Crystal  Symmetry  Functional  Remark  Result
hexagonal Rh$_{6}$In$_{3}$Sn$_{2}$B$_{2}$  #189  r2SCAN  -  plasma frequency 3.46 eV; rms Fermi velocity 5.17 ×10⁵ m/s; resistivity times mean free path 22.4 ×10⁻¹⁶ Ω m²; lowest plasma frequency 3.09 eV; highest plasma frequency 4.10 eV; resistivity times mean free path along best axis 15.1 ×10⁻¹⁶ Ω m²
cubic niobium monoxide (NbO)  #221  PBEsol+DMFT at 600 K  -  magnetic ions' share of the states at the poorer edge of the gap by DMFT, taken as 0 if there is no gap or a wide band sets it 0.00 %
Ba2SnS3F2  Pnma  r2SCAN  -  bulk over shear modulus 1.87; longitudinal sound speed 4.04 km/s; transverse sound speed 2.26 km/s; mean sound speed 2.51 km/s; Debye temperature 259 K; minimum lattice thermal conductivity 0.57 W/(m K)
trigonal RbSnAs  #156  LDA  -  lowest optical phonon at the zone centre (negative if imaginary) 73.86 cm⁻¹
monoclinic SnVO$_{2}$  #12  r²SCAN+U  -  percent change of axes for 1 percent of volume (a) 0.42; percent change of axes for 1 percent of volume (b) 0.31; percent change of axes for 1 percent of volume (c) 0.26
hexagonal SrFe$_{2}$Ga$_{9}$  #191  r2SCAN  -  unscreened plasma energy of free electrons 2.40 eV; least unscreened plasma energy over polarisations 2.23 eV; lowest plasmon 14.29 eV; sunlight absorbed by an opaque piece 42 %; daylight through a 10 nm film 10 %; width of hyperbolic range 0.00 eV
monoclinic BiIn$_{3}$Se$_{6}$  #6  r²SCAN+D3(BJ)  doubtful  hole mass (harmonic mean over directions) 0.556 m_e
E-type europium disilicate  #62  r2SCAN  -  magnetisation 0.95 T